Calculated properties

According to DFT (r2SCAN), a (130) slab of Pb3O2Se (space group Cmcm) has a surface energy σ of 0.2 J m-2.
According to r2SCAN+U, monoclinic potassium chromium trifluoride has a hole effective mass perpendicular to the ab plane of 4.5 m_0, a hole mass along the b-axis of 5.3 m_0 and a hole effective mass along [100] of 42 m_0.
According to PET-OMat-S (machine-learned potential), Ba4AsBrCl4 (space group Cm) has an arithmetic mean of the Voigt and Reuss shear moduli of 10.38 GPa, an E_Hill of 26.31 GPa, a max. Γ phonon freq. (computed cell) of 174.0 cm⁻¹, a mixing enthalpy with respect to Immm Ba4AsBr5 and Immm Ba4AsCl5 of 2.895 meV per atom, a Hill-averaged Poisson ratio of 0.268 and a vL (polycrystal) of 2.996 km/s.
At the hybrid DFT (HSE06) level, Ba2PaO4 (space group Pbam) shows a calculated bandgap energy of 0.3 eV.
According to DFT (r2SCAN), Sr2Rh4InGa3 (space group P-4m2) has a dNN(Rh–Ga) of 2.49 Å, a dNN(Rh–In) of 2.61 Å and a dNN(Sr–Rh) of 3.25 Å.
According to r2SCAN+rVV10, Sn0.1Te0.7Se0.2 glass (remark: a learned potential made the glass) has a material density of 5.610 g/cc, a tensile modulus of 19.281 GPa, a mean coordination number (MCN) of 2.503, a bond length averaged over all bonds of 2.792 Å and a formation energy per atom of 0.025 eV per atom.
According to DFT (r2SCAN), Sc4PdAu3 (space group Pmmm) has a rigidity modulus of 39.4 GPa, a tensile modulus of 106 GPa, a Poisson ratio of 0.35, a D_calc of 9.58 g/cc, a bulk modulus of 118 GPa and a universal anisotropic index of 0.39.
According to DFT (r2SCAN), Sc3TiSn2N2 (space group P3m1) has a density of states at the Fermi level with spin-orbit coupling of 0.36 per eV per atom.
According to r2SCAN+rVV10, BaSrBiAt (space group R3m) has an electron DOS effective mass of 1.0 m_0, an effective DOS Nc (T = 300 K) of 2.6e+19 cm^-3, an energy offset of the second conduction band from the first of 1.26 eV, an effective hole mass of 1.6 m_0, a valence-band density-of-states effective mass of 2.5 m_0 and an effective valence band density of states (300 K) of 9.7e+19 cm^-3.
According to DFT (r2SCAN), VW2MoCr (space group P21/m) (remark: metallic, and in good metals electrons carry most of the heat) has a Pugh's ductility index (B/G) of 2.04, a longitudinal speed of sound of 5.55 km/s, a speed of sound (transverse waves) of 3.03 km/s, a mean acoustic wave velocity of 3.37 km/s, a T_Debye of 412 K and a κph,min of 1.1 W/(m·K).
According to r2SCAN+rVV10, Rb3LiU3S8 (space group R-3m) has a calculated min. direct gap of 0.59 eV and a calculated Eg^SOC of 0.41 eV.
According to r2SCAN+U, Na2Ni5O10 (space group P-1) has an electron band mass of 6.90 m_0.
At the DFT (r2SCAN) level, Ba2Ca3Si7 (space group P-62m) shows a magnitude of the Ca quadrupole coupling constant of 0.357 MHz and a max. NQR freq. (Ca) of 0.072 MHz.
According to r2SCAN+rVV10, La2SbSe (space group P4/mmm) has an elastic constant C11 of 110 GPa, an elastic constant C12 of 66.6 GPa, an elastic constant C13 of 16.7 GPa, an elastic constant C33 of 165 GPa, an elastic constant C44 of 22.0 GPa and an elastic constant C66 of 71.8 GPa.
At the DFT (r2SCAN) level, Mo5C2 (space group C2/c) shows a dNN(Mo–C) of 2.10 Å.
According to DFT (r2SCAN), ZrNb2Sb (space group Cmcm) has a ħω_p (intraband, unscreened) of 3.40 eV, an unscreened plasma energy (minimum over polarisation directions) of 2.40 eV, a lowest-energy plasmon of 19.23 eV, a solar energy absorption of an opaque layer of 42 %, a T_lum (film thickness 10 nm) of 22 % and a bandwidth of hyperbolic dispersion of 0.00 eV.
According to hybrid DFT (HSE06), BaTi6O11 (space group Cmc21) has a largest magnitude of the magnetisation integrated over one Ti-centred atomic sphere of 0.67 μ_B.
At the DFT (r2SCAN) level, Ba4Hf3TiO12 (space group Amm2) shows a dNN(Ti–O) of 1.84 Å, a dNN(Hf–O) of 2.08 Å and a dNN(Ba–O) of 2.83 Å.
At the DFT (r2SCAN) level, BaIn2Ga2 (space group I4/mmm) (external pressure of 6 GPa) shows a lattice constant a of 4.624 Å, a length of lattice vector c of 10.96 Å, a D_calc of 7.174 g/cc, an average nearest-neighbor distance ⟨dNN⟩ of 2.785 Å, a min. Ba–1NN distance of 3.492 Å and a maximum distance from Ba to its first-shell neighbors of 3.586 Å.
At the r2SCAN+rVV10 level, Fr2Ag2SeS (space group P21/m) shows a mean Fr Bader volume of 47.2 Å³, a mean Ag Bader volume of 30.7 Å³, a mean Se Bader volume of 40.5 Å³ and a mean S Bader volume of 35.6 Å³.
At the DFT (r2SCAN) level, Sr2Cu2Ga3 (space group C2/m) shows a ħω_p (intraband, unscreened) of 4.34 eV, an unscreened plasma energy (minimum over polarisation directions) of 3.58 eV, a lowest-energy plasmon of 11.90 eV, a localised surface plasmon Q factor (−ε1/ε2) for 633 nm light of 0.26, a solar energy absorption of an opaque layer of 40 % and a T_lum (film thickness 10 nm) of 28 %.
According to rVV10, ordered PtS0.75Se1.25 (space group P3m1) (+3% isotropic strain within the (0001) plane) has an electronic density of states near the Fermi level (within about 0.4 eV) of 0.284 states/eV per atom, an E_strained − E_unstrained of 18.88 meV per atom and an average in-plane stress (tensile positive) of 4.830 GPa.
At the r2SCAN+rVV10 level, CaAuScTe3 (space group P21/m) shows a rigidity modulus of 21.8 GPa, a tensile modulus of 56.3 GPa, a Poisson ratio of 0.29, a D_calc of 6.74 g/cc, a bulk modulus of 45.2 GPa and a universal anisotropic index of 0.52.
At the Boltzmann equation in r2SCAN+rVV10, with Se's mass set to 127 level, AgCu2TaSe4 (space group P-42m) (temperature: 300, mass of: Se, mass: 127.0) shows a κl,avg (300 K, BTE, r2SCAN, mass of one element modified) of 3.17 W/(m·K), a r2SCAN Boltzmann-transport lattice thermal conductivity κl along the best-conducting direction at room temperature after mass substitution on one element of 3.61 W/(m·K), a lattice thermal conductivity along the least conductive direction at room temperature (BTE, r2SCAN, one element's atomic mass modified) of 2.29 W/(m·K), a κL,max/κL,min at room temperature (r²SCAN, BTE, mass of one element modified) of 1.58, a direction-averaged κL at room temperature without isotope scattering (r2SCAN phonon BTE, modified atomic mass for one element) of 3.20 W/(m·K) and a mean relative phonon linewidth at room temperature (BTE, r2SCAN, one element's mass changed) of 1.80 %.
At the DFT (r2SCAN) level, Sc4ZnC2Sb (space group P-6m2) shows a cell volume per atom of 18 Å^3/atom.
At the DFT (r2SCAN) level, Pd3In7 (space group Im-3m) shows a mean coefficient of linear thermal expansion at 100 K of 11.6 10⁻⁶/K, a mean coefficient of linear thermal expansion at 200 K of 13.9 10⁻⁶/K, a mean coefficient of linear thermal expansion at room temperature of 14.4 10⁻⁶/K, a mean coefficient of linear thermal expansion at 400 K of 14.6 10⁻⁶/K, a mean coefficient of linear thermal expansion at 500 K of 14.7 10⁻⁶/K and a mean coefficient of linear thermal expansion at 700 K of 14.8 10⁻⁶/K.
According to r2SCAN+SOC, CaGe2Al2 (space group P4/nmm) has an electronic density of states near the Fermi level (within about 0.2 eV) of 0.304 states/eV per atom.
At the DFT (r2SCAN) level, Cd_Ga–C_N in gallium(III) nitride (GaN) (remark: C_N–Cd_Ga(+4) may not be converged) shows a transition level (4+/2+) above Ev of 0.26 eV.
At the r2SCAN+U level, NiCo3(PO4)4 (space group Pm) shows an elastic constant C46 of 2.6 GPa.
At the r2SCAN+rVV10 level, Ca2O(OH)2 (space group P-3m1) shows an electron DOS effective mass of 0.54 m_0, an effective DOS Nc (T = 300 K) of 9.9e+18 cm^-3, an energy offset of the second conduction band from the first of 2.40 eV, an effective hole mass of 3.0 m_0, a valence-band density-of-states effective mass of 5.5 m_0 and an effective valence band density of states (300 K) of 3.3e+20 cm^-3.
According to r2SCAN+rVV10 with HSE06 band edges, a bilayer with PtSTe on top of SnSe2 (remark: unreliable, as it has next to no gap) has a conduction-band edge of the top layer above that of the bottom layer of 1.04 eV.
At the DFT (r2SCAN) level, BaCaSi (space group P4/nmm) shows a vibrational Helmholtz energy A_vib at 50 K of 25 meV per atom, a vibrational Helmholtz energy A_vib at 100 K of 19 meV per atom, a vibrational Helmholtz energy A_vib at 200 K of -5 meV per atom, a vibrational Helmholtz energy A_vib at 298 K of -41 meV per atom, a vibrational Helmholtz energy A_vib at 600 K of -194 meV per atom and a vibrational Helmholtz energy A_vib at 1000 K of -456 meV per atom.